Simulation summary

formula; space group; theory; electronic contribution to the dielectric constant; ε_ion; index of refraction; birefringence magnitude; reflectivity below the band gap; αe [Å³ per formula unit]
InGa2Te3; No. 12; r2SCAN and r2SCAN+rVV10; 8.81; 2.30; 2.97; 0.309; 0.246; 33.3